1. monoclinic CaCuO3Sr in C2/m: r2SCAN shifted to the HSE06 gap refractive index n in the crystallographic c direction at λ = 589 nm 1.88, RI (589 nm, ⊥ bc plane) 2.03, index of refraction along b at a wavelength of 589 nm 2.74
2. V4O3F9 in P1: r2SCAN+U shifted to the HSE06 gap refractive index at 589 nm in a direction 46° from the a axis 1.71, n(589 nm) at 33° from c 2.00, refractive index at 589 nm in a direction 44° from the a axis 2.45
3. orthorhombic Cl2NbRb5S4 in Amm2: r2SCAN+rVV10 shifted to the HSE06 gap refractive index along the a axis at 589 nm 1.91, index of refraction along b at a wavelength of 589 nm 1.91, refractive index n in the crystallographic c direction at λ = 589 nm 1.92
4. C4H16I4N2O2Sn in P21/c: r2SCAN+rVV10 shifted to the HSE06 gap refractive index n for 589 nm light polarised nearly normal to the b–c plane 2.22, n(589 nm) at 3° from c 2.48, index of refraction along b at a wavelength of 589 nm 2.50